monoclinic Ca5Li2B2N6 in No. 10 by r2SCAN -> net magnetic moment 0.00 μB/formula unit
trigonal U2N2S in No. 164 by r2SCAN -> net magnetic moment 0.00 μB/formula unit
FeCo5Mg2 in I4/mmm by LDA (remark: another spin order may be lower) -> net magnetic moment 8.88 μB/formula unit
YAlGe in P-6m2 by r2SCAN -> net magnetic moment 0.00 μB/formula unit
trigonal CrTi2N in No. 164 by PBEsol+SOC -> net magnetic moment 0.00 μB/formula unit
monoclinic V4Ta2O9 in No. 15 by r2SCANh -> net magnetic moment 0.00 μB/formula unit
CoFe in Cmmm by PBE -> net magnetic moment 4.33 μB/formula unit
monoclinic Sn2Zn2AsP3 in No. 5 by HSE06 -> net magnetic moment 0.00 μB/formula unit